- barium lanthanum zinc sulfide (BaLa2ZnS5) in I4/mcm, tetragonal: r²SCAN + SOC undoped carriers of each sign (900 K) 9.8e+14 per cm³
- BaBiLaO6Sr in P-1, triclinic: r²SCAN distance to the next valence band 0.01 eV
- zirconium niobium sulfide (Zr2NbS6) in C2/m, monoclinic: r²SCAN+rVV10 plasma frequency 2.18 eV, rms Fermi velocity 3.51 ×10⁵ m/s, resistivity times mean free path 39.1 ×10⁻¹⁶ Ω m², lowest plasma frequency 0.72 eV, highest plasma frequency 3.24 eV, resistivity times mean free path along best axis 19.6 ×10⁻¹⁶ Ω m²
- EuFSbZn in P4/nmm, tetragonal: r²SCAN rms displacement at 298 K (Eu, c) 0.128 Å, rms displacement at 298 K (Eu, perpendicular to c) 0.102 Å, rms displacement at 298 K (Zn, c) 0.139 Å, rms displacement at 298 K (Zn, perpendicular to c) 0.123 Å, rms displacement at 298 K (Sb, c) 0.115 Å, rms displacement at 298 K (Sb, perpendicular to c) 0.104 Å
- sodium indium neptunium chloride (Na2InNpCl6) in R3, rhombohedral: r²SCAN+rVV10 energy above hull 69 meV/atom, cohesive energy 3.77 eV/atom, density 3.59 g/cm³, formation energy with spin-orbit coupling -1.980 eV/atom
- AgCu2PSe4 in I-42m, tetragonal: r²SCAN elastic constant (C11) 84.4 GPa, elastic constant (C12) 57.8 GPa, elastic constant (C13) 54.9 GPa, elastic constant (C33) 75.5 GPa, elastic constant (C44) 23.2 GPa, elastic constant (C66) 33.8 GPa
- FeCoIrGa in F-43m: r²SCAN interband ε2 (0.5 eV) 15, interband ε2 (0.75 eV) 11, interband ε2 (1 eV) 9.3, interband ε2 (1.25 eV) 6.0, interband ε2 (1.5 eV) 13, interband ε2 (2 eV) 32
- Ti3MoC4 in P63/mmc: r²SCAN magnetic moment 0.0 μB per atom
- SrNH in Pnma: r²SCAN with HSE06 band edges p type limit above valence band 1.78 eV, n type limit below conduction band 0.65 eV
- BeTe(110) deposited on InP(110): r²SCAN+rVV10 work of separation 1.45 J/m², shortest distance across 2.13 Å, interface dipole 0.05 eV
- CNTi2W2 in Imm2, orthorhombic: SG4 volume 12 Å³ per atom
- AuS2Sb2 in P2_1/m, monoclinic: r²SCAN + SOC (remark: The undoped crystal's own electrons and holes change the coefficient by 10 μV/K or more up to 10²¹ per cm³ at 300 K, up to 10²¹ at 600 K and up to 10²¹ at 900 K, and the second set's often at heavier doping and lower temperature too. Those values hang on the overlap, and on giving electrons and holes the same relaxation time. r2SCAN can close a real gap. HSE06 gives these bands no gap) undoped Seebeck coefficient (third, 300 K) -3 μV/K, undoped Seebeck coefficient (third, 600 K) -5 μV/K, undoped Seebeck coefficient (third, 900 K) -20 μV/K
- intermetallic Sr2MgZn3Sn4 in P-4m2, tetragonal: r²SCAN quadrupole coupling size (Mg) 4.15 MHz, highest NQR line (Mg) 1.24 MHz
- intermetallic TiCuBi in Pmma, orthorhombic: r²SCAN+rVV10 mean Bader charge (Ti) 1.30 e, mean Bader charge (Cu) -0.84 e, mean Bader charge (Bi) -0.46 e
- rhombohedral FOSm, Sm monovacancy (V_Sm): r²SCAN with HSE06 band edges unpaired electrons outside 4f shells (charge +2) 1, unpaired electrons outside 4f shells (charge +1) 0.00, unpaired electrons outside 4f shells (charge 0) 1, unpaired electrons outside 4f shells (charge -1) 0.00, unpaired electrons outside 4f shells (charge -2) 1, unpaired electrons outside 4f shells (charge -3) 0.00
- yttrium copper oxide (Y2Cu2O5) in C2/m, monoclinic: r²SCAN Neel temperature 121 K, mean field temperature 420 K, Curie Weiss temperature -294 K, magnon bandwidth 385 meV, fastest magnon speed 180 km/s
- ordered Rb0.25K0.75H in I4/mmm, tetragonal: HSE06 computed band gap 4.1 eV
- Al3NiPdRhZr3(10-10) in P-6, hexagonal, top layer Pd, then Zr: r²SCAN work function 4.2 eV
- zinc beryllium telluride (ZnBeTe2) in P-4m2, tetragonal: Boltzmann equation in r²SCAN share of the lattice thermal conductivity that is tunnelling between modes at 300 K by the Boltzmann equation in r2SCAN 0.20 %, ratio of the best direction's lattice thermal conductivity to the worst's at 300 K by the Boltzmann equation in r2SCAN 1.20, lattice thermal conductivity in its worst direction at 300 K by the Boltzmann equation in r2SCAN 17.65 W/(m K), mean width of the phonons, as a share of their frequency, in r2SCAN at 300 K 0.5 %, mean lattice thermal conductivity at 300 K by the Boltzmann equation in r2SCAN 20.05 W/(m K)
- calcium scandium oxide (CaSc2O4) in Fd-3m, cubic, substitutional Li on the Ca site (Li_Ca), under the most favorable growth conditions for the defect: r²SCAN with HSE06 band edges formation energy with Fermi level in mid gap 0.28 eV
- Ag3OF in P21/c: r²SCAN energy above hull 64 meV/atom, cohesive energy 2.97 eV/atom, density 7.94 g/cm³
- calcium lanthanum niobium oxide (Ca2LaNbO6) in R3, rhombohedral: r²SCAN largest shear thickness coupling k2 9.5 %, largest clamped film e31f 0.87 C/m², largest harvesting figure 3.8 GPa
- Cd4SSe2Te in P-4m2, tetragonal: HISS+SOC volume 29 Å³ per atom
- intermetallic Sc4IrPt3 in Pmmm, orthorhombic: r²SCAN daylight through a 10 nm film 52 %, width of hyperbolic range 0.00 eV, mean interband ε2 from 800 to 2500 nm 19